Simulation summary

Within r2SCAN+rVV10, S2Se2Te2Zr3 [Cm] is found to have a volume of the unit cell of 482.1 Å³ and a number of formula units Z of 2. Ba3CuF32La8 [Cm] was studied in PBEsol, where its volume of the unit cell (88 atoms) equals 1361 Å³ and its volume per atom equals 15.47 Å³.